orthorhombic AgZn$_{14}$Al [Amm2, No. 38]
functional: DFT-r2SCAN
bare Drude plasma energy: 8.01 eV
minimum Drude plasma frequency over polarization directions: 7.18 eV
energy of the lowest-lying plasmon: 12.14 eV
localised surface plasmon Q factor (−ε$_1$/ε$_2$) for 633 nm light: 0.65
α$_s$ (opaque sample): 21 %
visible light transmittance of a 10 nm film: 7 %

tetragonal Y$_2$RhPt$_3$Ga$_4$ [P$\bar{4}$m2, No. 115]
functional: DFT-r2SCAN
bare Drude plasma energy: 4.48 eV
minimum Drude plasma frequency over polarization directions: 3.76 eV
energy of the lowest-lying plasmon: 14.36 eV
localised surface plasmon Q factor (−ε$_1$/ε$_2$) for 633 nm light: 0.20
α$_s$ (opaque sample): 39 %
visible light transmittance of a 10 nm film: 31 %